Simulation summary

Crystal & Space group & Functional & Result \\
\hline
BaPbGaF7 & P-1 & DFT-r2SCAN & cell volume 306.8 Å³; number of atoms in the cell 20 \\
Cs3SbTe4 & P-421c & DFT-r2SCAN & cell volume V 797.6 Å³; number of atoms in the cell 16; volume per atom 49.85 Å³ \\
trigonal ReMoSTe3 & P3m1, #156 & rVV10 & unit-cell volume 144.7 Å³; number of formula units Z 1 \\
triclinic sodium strontium bismuth oxide (Na3SrBiO5) & P-1, #2 & DFT-r2SCAN & unit cell volume (Z = 2) 285.8 Å³; volume per atom 14.29 Å³ \\
Zr2Ag2Si3Ge & P-4m2 & DFT-r2SCAN & volume of the unit cell 138.3 Å³; number of formula units Z 1; volume per atom 17.28 Å³ \\
rhombohedral intermetallic PdPt6 & R-3m, #166 & EAM (force field) & volume of the unit cell (hexagonal axes) 326.9 Å³; number of formula units Z 3 \\
rhombohedral yttrium niobium nitride (YNbN2) & R-3m, #166 & HSE12s+SOC & cell volume (hexagonal axes) 143.8 Å³; number of formula units Z 3; volume per atom 11.98 Å³ \\
MgAgCu2 & I4/mmm & SG4 & unit cell volume (8 atoms) 114.1 Å³ \\